Calculated properties

HoB2C2 (P4/mbm)
functional: DFT (r2SCAN)
SC gap with 4f magnetism ignored: 0.41 meV
superconducting gap spread without 4f moments: 29 %
London penetration depth λL without 4f magnetic moments: 45 nm
coherence length ξ neglecting 4f moments: 270 nm
electronic heat capacity coefficient renormalised by electron-phonon coupling: 3.0 mJ/(K² mol of formula units)
N(EF) for both spins: 0.17 per eV per atom